ReTlF6 (space group C2/m) by r2SCAN meta-GGA => electric field gradient V_zz at Tl -3.64 ×10²¹ V/m², EFG asymmetry parameter η at the Tl site 0.43, electric field gradient V_zz at Re -29.7 ×10²¹ V/m², EFG asymmetry parameter η at the Re site 0.02, Re quadrupolar coupling constant C_Q (absolute value) 1394 MHz, maximum rhenium nuclear quadrupole resonance (NQR) frequency 418 MHz